First-principles data

crystal	space group	functional	occupation n_5p per Sb atom	occupied Sb 5p band center relative to the Fermi level [eV]	occupation n_5s per Te atom	occupied Te 5s band center relative to the Fermi level [eV]	occupation n_5p per Te atom	occupied Te 5p band center relative to the Fermi level [eV]
AgPdSbTe3	Pnma	r²SCAN+rVV10	3.0	-3.61	1.9	-11.73	4.3	-3.33